Calculated properties

r²SCAN gives MnSe₅SnSr₂ [#36] an average manganese spin moment with its induced spin polarisation included of 4.92 Bohr magnetons.

r²SCAN+rVV10 gives the I₄LaSr (111̄) surface [#15] (I-terminated, with I beneath) a surface energy γ of 0.35 J m-2.